{"formula": "Al2Nb4CN", "sg": "P-3m1", "xc": "PBE", "volume of the unit cell [Å³]": 116.3, "number of formula units Z": 1}
{"formula": "Ga2AlSbAs2", "sg": "Imm2", "xc": "r²SCAN", "volume of the unit cell [Å³]": 298.2, "number of formula units Z": 2}
{"formula": "ZrPdPtGe2", "sg": "I-4m2", "xc": "PET-OMAD-S (machine-learned potential)", "volume of the unit cell (Z = 2) [Å³]": 166.6}
{"formula": "Cu2Pt4Mg2B", "sg": "I4/mmm", "xc": "r²SCAN", "volume of the unit cell (18 atoms) [Å³]": 250.2}
{"formula": "Ga3CdLa", "sg": "F222", "xc": "PBEsol", "remark": "doubtful: it relaxed to a cell whose proportions differ from the given one's by over 8%", "volume of the unit cell [Å³]": 415.4, "number of formula units Z": 4}
{"formula": "ZnNi6O8", "sg": "P-1", "xc": "PBE+U", "volume of the unit cell [Å³]": 196.6, "number of formula units Z": 1}
{"formula": "CuPdY", "sg": "P-6m2", "xc": "r²SCAN", "volume of the unit cell (Z = 1) [Å³]": 57.54}
{"formula": "WHfLi2O6", "sg": "R3", "xc": "r²SCAN", "volume of the unit cell (hexagonal axes) [Å³]": 318.6, "number of formula units Z": 3}
{"formula": "Ru2RhCo2Al5", "sg": "Pm", "xc": "PET-OMat-S (machine-learned potential)", "volume of the unit cell [Å³]": 128.2, "number of formula units Z": 1, "volume per atom [Å³]": 12.82}
{"formula": "C15H13Cl3N4O3S", "sg": "P-1", "xc": "r²SCAN+rVV10", "volume of the unit cell [Å³]": 888.4, "number of atoms in the cell": 78}
{"formula": "Hg3Se2Te", "sg": "P31m", "xc": "PET-OMAD-S (machine-learned potential)", "volume of the unit cell (12 atoms) [Å³]": 368.7}
{"formula": "Au2Cd3", "sg": "P-3m1", "xc": "r²SCAN", "volume of the unit cell (Z = 1) [Å³]": 106.1, "volume per atom [Å³]": 21.21}
{"formula": "SnAg2LaGe", "sg": "I4mm", "xc": "PET-OMat-S (machine-learned potential)", "volume of the unit cell [Å³]": 231.5, "number of atoms in the cell": 10}
{"formula": "indium oxide (In2O3)", "sg": "Pbcn", "xc": "r²SCAN", "volume of the unit cell [Å³]": 246.8, "number of atoms in the cell": 20}
{"formula": "B2 calcium oxide", "xc": "rigid-ion Morse (force field)", "volume of the unit cell (2 atoms) [Å³]": 23.92}
{"formula": "YSr2SbO6", "sg": "R-3", "xc": "r²SCAN", "volume of the unit cell (hexagonal axes, 30 atoms) [Å³]": 423.0}